CsRbAg2SSe (space group Amm2, orthorhombic) was studied in PET-MAD-S 1.6+D3(BJ) (machine-learned potential), where its unit-cell volume equals 426.4 Å³ and its number of formula units Z equals 2.

ScTaO4 (space group I-4m2) was studied in PET-OMAD-S (machine-learned potential), where its unit cell volume equals 156.9 Å³ and its number of atoms in the cell equals 12.